At the r²SCAN shifted to the HSE06 gap level, rhombohedral ILi2O6Tl in No. 146 shows a refractive index at 589 nm (across c) of 2.16 and a refractive index at 589 nm (along c) of 2.18.
According to r²SCAN shifted to the HSE06 gap, Rb2Pt(CO3)2 in C2/m has a refractive index at 589 nm (at 13° from c) of 1.62, a refractive index at 589 nm (at 13° from a) of 1.71 and a refractive index at 589 nm (along b) of 1.80.
According to r²SCAN shifted to the HSE06 gap, trigonal aluminum(III) oxide in No. 163 has a refractive index at 589 nm (across c) of 1.70 and a refractive index at 589 nm (along c) of 1.69. Experimentally, Al2O3 (corundum, R-3c) has a refractive index of 1.77 (single crystal, at 589 nm, in the basal plane, synthetic). Experimentally, Al2O3 (sapphire, R-3c) has a refractive index of 1.77 (single crystal, at 500 nm, along c).
According to r²SCAN+rVV10 shifted to the HSE06 gap, monoclinic Cl4LiRbSn in No. 11 has a refractive index at 589 nm (along b) of 1.85, a refractive index at 589 nm (at 12° from a) of 1.88 and a refractive index at 589 nm (at 33° from c) of 1.90.
According to r²SCAN shifted to the HSE06 gap, hexagonal BaH3NaNi in No. 194 has a refractive index at 589 nm (across c) of 2.59 and a refractive index at 589 nm (along c) of 3.59.
At the r²SCAN shifted to the HSE06 gap level, orthorhombic InS5Sr2Zr in No. 36 shows a refractive index at 589 nm (along a) of 1.47, a refractive index at 589 nm (along b) of 2.45 and a refractive index at 589 nm (along c) of 2.81.
According to r²SCAN+U shifted to the HSE06 gap, monoclinic CsMnF4·2H2O in No. 15 has a refractive index at 589 nm (perpendicular to the ab plane) of 1.45, a refractive index at 589 nm (along b) of 1.50 and a refractive index at 589 nm (along a) of 1.52.
According to r²SCAN shifted to the HSE06 gap, CsC2AsH6Se2 in C2/c has a refractive index at 589 nm (at 52° from c) of 1.77, a refractive index at 589 nm (along b) of 1.85 and a refractive index at 589 nm (at 26° from a) of 2.07.